Compound  Symmetry  Method  Volume [Å³/atom]
elpasolite-type K2LiFeF6  No. 225  r²SCAN+U  12.7
Ba3Cu4Zn2  No. 12  r2SCAN  25.4
Ru5Rh  No. 189  r²SCAN+SOC  13.5
CaBi2SiO6  No. 2  r2SCAN  14.4
YCu2Zn2  No. 139  r2SCAN  16.6
La2Pd2SiP  P-6m2  r2SCAN  21.9
Ag2Cd2P3S9  No. 5  HSE06  24.3
SrScCu10  No. 47  r2SCAN  14.7